First-principles data

With r2SCAN+D3(BJ), we obtain for La₂OIBr in C2/m an avg. 1NN shell distance (La site) of 2.393 angstrom.